First-principles data

At the r²SCAN with spin–orbit coupling level, the strontium zinc arsenide Sr2Zn2As3 (C2/m) (remark: The undoped crystal's own electrons and holes change the coefficient by 10 μV/K or more up to 10¹⁹ per cm³ at 600 K and up to 10¹⁹ at 900 K, and the second set's often at heavier doping and lower temperature too. Those values hang on the gap, and on giving electrons and holes the same relaxation time. r2SCAN usually makes a gap too narrow. HSE06 gives these bands a gap of 0.65 eV) shows a undoped conductivity over relaxation time (third, 300 K) of 0.00082 ×10¹⁸ per Ω m s, a undoped conductivity over relaxation time (third, 600 K) of 0.048 ×10¹⁸ per Ω m s and a undoped conductivity over relaxation time (third, 900 K) of 0.21 ×10¹⁸ per Ω m s.

According to r2SCAN, Mg2Zn2Sn intermetallic (Cmmm) has a reflectance (450 nm) of 76 %, a reflectance (550 nm) of 78 %, a reflectance (633 nm) of 73 % and a reflectance (650 nm) of 73 %.

According to r2SCAN, hafnium carbodiimide (Hf(CN2)2) (Pbcn) has a bulk modulus of 57 GPa.

According to r2SCAN, Y3P2S (P-3m1) has an absorption of a small sphere in water (400 to 700 nm) of 7.5 μm²/μm³ and an absorption of a small sphere in water (700 to 1350 nm) of 22 μm²/μm³.

According to HSE06+D3, LuScSe2BrCl (Pmm2) has a lowest optical phonon at the zone centre (negative if imaginary) of 55.99 cm⁻¹.

According to r²SCAN with spin–orbit coupling, electrons in the conduction band of Sr4Al6O12S (I-43m) has a highest power factor over relaxation time (300 K) of 2.7 ×10¹⁰ W/(m K² s), a highest power factor over relaxation time (600 K) of 7.6 ×10¹⁰ W/(m K² s) and a highest power factor over relaxation time (900 K) of 14 ×10¹⁰ W/(m K² s).

According to WC, Ti2TaIr (P42/mmc) has a density of states within about 0.2 eV of the Fermi level of 1.057 states/eV per atom.

According to r²SCAN with spin–orbit coupling, Hf2CoRh intermetallic (P4/mmm) has an orbital moments (spins along c, Hf) of -0.003 μB, an orbital moments (spins along c, Co) of 0.069 μB, an orbital moments (spins along c, Rh) of 0.023 μB, an orbital moments (spins along a, Hf) of -0.001 μB and an orbital moments (spins along a, Co) of 0.072 μB.

At the r2SCAN level, amorphous Si0.65Al0.25B0.1O0.73N0.73 (remark: a learned potential made the glass) shows a static dielectric constant of 7.485.

According to LDA, GaAlNP (P3m1) has a lowest optical phonon at the zone centre (negative if imaginary) of 111.3 cm⁻¹.

According to DFT (HSE06), Ag2MnSiS4 (I-4) (start: HSE06) has a band gap of the HSE06 run from which G0W0 starts of 2.91 eV.

At the r2SCAN level, Nb2Ru3Sn2 intermetallic (R3m) (for T = 300 K) shows a lattice thermal conductivity of 10 W/(m K), an isotopically pure lattice thermal conductivity of 11 W/(m K), a lattice thermal conductivity in 100 nm grains of 6.2 W/(m K), a lattice thermal diffusivity of 4.6 mm²/s, an isochoric heat capacity of 2.22 MJ/(m³ K) and a heat capacity weighted anharmonic linewidth percent of frequency of 0.48.

At the r2SCAN level, Rb3Na2NpO6 (C2/m) shows a mean Bader charge (Rb) of 0.83 e, a mean Bader charge (Na) of 0.88 e, a mean Bader charge (Np) of 2.86 e and a mean Bader charge (O) of -1.18 e.

At the r2SCAN level, VSb2 on a GaAs(100) substrate shows an interface energy of 0.82 J/m².

At the MACE-MPA-0 (machine-learned potential) level, PbZnSSe (Cm) shows a shear modulus (Hill average) of 10.21 GPa, a Young's modulus (Hill average) of 26.20 GPa, a Poisson's ratio (Hill average) of 0.283, a longitudinal speed of sound in a polycrystal of 2.409 km/s, a transverse speed of sound in a polycrystal of 1.325 km/s and an elastic Debye temperature of 145.9 K.

At the r²SCAN+rVV10 level, Hg4BeIn2Te8 (I-4m2) shows a density of 6.96 g/cm³, an energy above competing phases of 16 meV/atom and a cohesive energy of 2.43 eV/atom.